Computed values

Y2PdCuAl4 (space group No. 38) by r2SCAN meta-GGA => magnitude of C_Q(Cu) 13.9 MHz, Cu NQR frequency ν_NQR (highest line) 7.08 MHz
CsNdS2 (space group No. 194), for T = 600 K by r²SCAN+rVV10 => frequency at 50% cumulative lattice thermal conductivity for 100 nm grains 55 1/cm, frequency at 90% cumulative lattice thermal conductivity for 100 nm grains 116 1/cm
Ba6Pt2As (space group No. 12) by r²SCAN+rVV10 => logarithmic volume derivative of the magnetic moment -3.49, bulk modulus of elasticity 12.6 GPa
CdZn3O4 (space group P-4m2), -2.25% biaxial strain in the (001) plane by WC => E_strained − E_unstrained 3.553 meV atom⁻¹, mean in-plane stress (negative in compression) -2.034 GPa
K2Co2PaO6 (space group No. 1) by r²SCAN+U => Co–O nearest-neighbor distance 1.77 Å, Pa–O nearest-neighbor distance 2.11 Å, K–O nearest-neighbor distance 2.71 Å
LaHfPt2Ge2 (space group No. 164) by MS-B86bl => mean atomic volume 19.8 Å³/atom
Ti3Zn2 (space group No. 139) by r2SCAN meta-GGA => shear modulus 36.4 GPa, Young's modulus (Y) 98.5 GPa, Poisson's coefficient ν 0.35, density 5.78 g/cm³, bulk modulus of elasticity 105 GPa, A_U 32
In0.9375Al0.0625P/In0.5625Ga0.4375As heterojunction on InP(001) by HSE06+SOC => conduction band offset E_c(In0.5625Ga0.4375As) − E_c(In0.9375Al0.0625P) -0.413 eV, valence band offset E_v(In0.9375Al0.0625P) − E_v(In0.5625Ga0.4375As) -0.469 eV, calculated band gap of In0.9375Al0.0625P 1.48 eV, calculated band gap of In0.5625Ga0.4375As 0.601 eV
Sc2Bi (space group No. 139) by r2SCAN meta-GGA => unscreened Drude plasma energy 2.60 eV, minimum unscreened ħω_p over polarizations 2.30 eV, energy of the lowest plasmon mode 14.09 eV, fraction of incident sunlight absorbed by an opaque specimen 58 %, visible light transmittance of a 10 nm film 39 %, spectral width of the hyperbolic regime 0.00 eV
zinc-blende BeS (space group F-43m) by Boltzmann equation in r²SCAN => off-diagonal share of the lattice thermal conductivity at 300 K from r2SCAN Boltzmann transport 0.50 %, max-to-min anisotropy ratio of the phonon thermal conductivity at 300 K from r²SCAN BTE calculations 1.00, lowest principal lattice thermal conductivity at 300 K from the phonon Boltzmann equation with r2SCAN force constants 149.82 W/mK, average relative linewidth ⟨Γ/ω⟩ at 300 K from the r2SCAN phonon Boltzmann equation 0.31 %, Tr(κ_L)/3 (r2SCAN, T = 300 K) 149.8 W/mK
CuAl6 (space group No. 148) by HSE06 hybrid DFT => calculated energy band gap 0.00 eV
ScCoZn3 (space group P-1) by r2SCAN meta-GGA => average Bader charge of Sc 1.49 e, average Bader charge of Co -0.88 e, average Bader charge of Zn -0.20 e